First-principles data

[PET-OMat-S (machine-learned potential)] trigonal Mg₆Te₅Se in P31m: unit cell volume = 397.6 Å³, number of atoms in the cell = 12, volume per atom = 33.14 Å³
[DFT-PBE] C40 CrSi2 in P6222: unit cell volume = 106.9 Å³, number of formula units Z = 3, volume per atom = 11.88 Å³
[revTPSS] K2NiF4-type Ca2GeO4 in I4/mmm: volume of the conventional unit cell (Z = 2) = 165.6 Å³, volume per atom = 11.83 Å³
[PET-OMAD-S (machine-learned potential)] rock-salt LiBr in Fm-3m: cell volume = 158.4 Å³, number of formula units Z = 4, volume per atom = 19.80 Å³
[r2SCAN+U+rVV10] monoclinic VF₄ in P2₁/c: volume of the conventional unit cell (10 atoms) = 120.6 Å³
[DFT-HSE06] LiRhAl2 in Fm-3m: cell volume V (16 atoms) = 214.1 Å³, volume per atom = 13.38 Å³
[DFT-PBE] Ge: volume of the unit cell = 193.3 Å³, number of atoms in the cell = 8
[DFT-r2SCAN] Mg2Sn2AsP3 in C2: unit cell volume = 409.6 Å³, number of formula units Z = 2
[r2SCAN+D4] rhombohedral GeSiAs₂ in R3m: conventional cell volume (hexagonal axes) = 282.5 Å³, number of formula units Z = 3, volume per atom = 23.54 Å³
[DFT-PBEsol] orthorhombic AgInSeS in I2₁2₁2₁: conventional cell volume = 407.5 Å³, number of formula units Z = 4
[PET-MAD-S 1.6 (machine-learned potential)] rhombohedral CdZnGa₄O₈ in R3m: unit cell volume (hexagonal axes) = 458.8 Å³, number of formula units Z = 3
[r2SCAN+rVV10] triclinic C₁₁H₁₂CoN₂O₄ in P1̄: cell volume V (Z = 2) = 535.2 Å³
[DFT-PBEsol] B2 TlCl: unit-cell volume (Z = 1) = 53.56 Å³
[PET-OMat-S (machine-learned potential)] monoclinic ordered CoSn₀.₅Ge₀.₅ in P2₁/c: cell volume V = 240.1 Å³, number of atoms in the cell = 16
[DFT-HSE06] Mn2BiS in R-3m: unit cell volume (hexagonal axes) = 258.6 Å³, number of atoms in the cell = 12
[DFT-r2SCAN] orthorhombic Mn₅In in Cmmm (remark: doubtful: it relaxed to a cell whose proportions differ from the given one's by over 8%): cell volume V = 193.2 Å³, number of formula units Z = 2
[DFT-r2SCAN] MoO3 in R3: unit cell volume (hexagonal axes) = 1296 Å³, number of formula units Z = 24
[DFT-r2SCAN] monoclinic Ni₃Cu₂Ga₂ in C2/m: unit cell volume = 163.7 Å³, number of formula units Z = 2
[DFT-r2SCAN] trigonal CuSc₂TaN₄ in P3̄m1: unit cell volume = 98.80 Å³, number of formula units Z = 1
[DFT-r2SCAN] tetragonal Hf₃Pd₄Bi₄ in I4̄2m: cell volume V (22 atoms) = 528.7 Å³
[DFT-PBEsol] orthorhombic TaTi₃Si₄ in Pmmm: unit cell volume = 116.5 Å³, number of formula units Z = 1
[r2SCAN+rVV10] Cs4TlBi3 in P21/c: conventional cell volume = 1425 Å³, number of formula units Z = 4
[r2SCAN+rVV10] tetragonal Nb₁₀FeRe in I4/mmm: conventional cell volume (24 atoms) = 408.9 Å³
[DFT-r2SCAN] tetragonal LiO₄Cl in I4̄2m: cell volume V (Z = 2) = 137.9 Å³, volume per atom = 11.50 Å³
[DFT-r2SCAN] tetragonal Ti₄C₅ in I4/m: volume of the conventional unit cell = 201.5 Å³, number of formula units Z = 2
[DFT-r2SCAN] tetragonal Hf₃VRh₄ in I4/mmm (remark: doubtful): cell volume (16 atoms) = 263.8 Å³, volume per atom = 16.49 Å³
[DFT-PBEsol] rhombohedral K₄ZnP₂ in R3̄m: volume of the conventional unit cell (hexagonal axes) = 689.4 Å³, number of formula units Z = 3
[DFT (LDA)] 1T-PdSe₂ in P3̄m1: unit cell volume (3 atoms) = 56.11 Å³
[PBE+D3(BJ)] tetragonal SnCdO₂ in P4mm: cell volume (Z = 1) = 68.11 Å³
[PET-OMat-S (machine-learned potential)] PbGeSe2 in P4/mmm: unit-cell volume (Z = 1) = 107.4 Å³
[DFT-r2SCAN] tetragonal Sc₄AgAlSi₄ in P4/m: conventional cell volume = 175.8 Å³, number of formula units Z = 1, volume per atom = 17.58 Å³
[r2SCAN+rVV10] monoclinic Pd₂SeS in P2/m: volume of the conventional unit cell = 887.5 Å³, number of formula units Z = 12